Calculated properties

Ni21SnB20 (space group No. 221) by r2SCAN → absorption of a small sphere in water (400 to 700 nm) 21 μm²/μm³, absorption of a small sphere in water (700 to 1350 nm) 4.5 μm²/μm³
BiCl3 (space group Pnma) by r2SCAN+rVV10 → field gradient Vzz (Bi) -21.4 ×10²¹ V/m², field gradient's asymmetry (Bi) 0.77, quadrupole coupling size (Bi) 218 MHz, highest NQR line (Bi) 34.6 MHz